DFT results

Ni3(PO4)(P2O7) (P21/c) / HSE06 / largest magnitude of the magnetisation integrated over one Ni-centred atomic sphere 1.73 μ_B / largest magnitude of the magnetisation integrated over one O-centred atomic sphere 0.13 μ_B
monoclinic Cu₂Br₃F (C2/m, No. 12) / HSE06 / largest magnitude of the magnetisation integrated over one Cu-centred atomic sphere 0.69 μ_B / largest magnitude of the magnetisation integrated over one Br-centred atomic sphere 0.17 μ_B
CrTi3Sb2(PO4)6 (P1) / HSE06 / largest magnitude of the magnetisation integrated over one Cr-centred atomic sphere 2.38 μ_B / largest magnitude of the magnetisation integrated over one Ti-centred atomic sphere 0.71 μ_B / largest magnitude of the magnetisation integrated over one Sb-centred atomic sphere 0.36 μ_B
trigonal MnRb₂TeO₆ (P3̄1c, No. 163) / HSE06 / largest magnitude of the magnetisation integrated over one Mn-centred atomic sphere 2.70 μ_B